With DFT (r2SCAN), we obtain for Ar_i migration in hexagonal BN (P6_3/mmc) (q=0) an E_mig within the (0 0 1) plane of 0.04 eV.
With DFT (r2SCAN), we obtain for chlorine vacancy migration in fluorite-type SrCl2 (q=+1) a 1NN hop barrier (d = 3.50 Å) of 0.21 eV.
Calculations on Al migration by the interstitial mechanism in HfO2 (polar orthorhombic, charge +3) with RPA+ on HSE06's orbitals (remark: 1 of the search's elastic bands or relaxations gave no result, which could hide a lower path; this method missed its lab check) yield an E_mig for diffusion along [0 0 1] of 2.14 eV.
Calculations on Sb_i migration in 3C-SiC (q=+3) with RPA+ on r2SCAN's orbitals (remark: r2SCAN's barrier changed by -0.59 eV from the smaller supercell to the larger, so it may not be converged in the cell's size; In r2SCAN a form with the displaced host atom further from the guest, or the host further rearranged, lies up to 0.5 eV below the lowest compact form; this method missed its lab check) yield a migration energy barrier for 3D percolation of 3.40 eV.
Calculations on Sb_i migration in CdTe (q=+1) with DFT (r2SCAN) (remark: The search reached its limit of time before it had tried every likely hop, so a lower path is likelier than usual; this method missed its lab check) yield a migration energy barrier for 3D percolation of 0.55 eV.
With hybrid DFT (HSE06), we obtain for Mo migration by the interstitial mechanism in WS2 (P63/mmc) (bulk 2H, charge +1, unpaired electrons: 5) (remark: r2SCAN's barrier changed by -0.10 eV from the smaller supercell to the larger, so it may not be converged in the cell's size) an E_mig within the (0 0 1) plane of 0.60 eV.
With hybrid DFT (HSE06), we obtain for S_i migration in ordered zinc-blende In0.5Ga0.5As (q=0) an E_mig (within the (0 0 1) plane) of 0.90 eV.
Calculations on Ru migration by the interstitial mechanism in SrTiO3 (I4/mcm) (tetragonal, charge +1, unpaired electrons: 1) with hybrid DFT (HSE06) (remark: The search reached its limit of time before it had tried every likely hop, so a lower path is likelier than usual; The lowest form's or the saddle's largest moves, in the smaller cell and then in HSE06, add up to over 0.8 Å, so HSE06's value is less sure) yield a migration energy (E_m) for three-dimensional transport of 2.12 eV.
Calculations on Ag migration by the interstitial mechanism in Si3N4 (β-phase, charge 0, unpaired electrons: 1) with hybrid DFT (HSE06) (remark: this method missed its lab check) yield an E_mig for diffusion along [0 0 1] of 0.07 eV.
With hybrid DFT (HSE06), we obtain for Ag migration by the interstitial mechanism in GaN (P63mc) (wurtzite, charge +1) an E_mig within the (0 0 1) plane of 0.34 eV.
Calculations on the tellurium–vacancy pair moving on the arsenic sublattice in GaAs (q=+2) with hybrid DFT (HSE06) (remark: The guest and the vacancy have formal charges of one sign, so they may repel, and be kept together only by the definition; The lowest form's or the saddle's largest moves, in the smaller cell and then in HSE06, add up to over 0.8 Å, so HSE06's value is less sure; this method missed its lab check) yield a migration energy barrier for 3D percolation of 2.75 eV.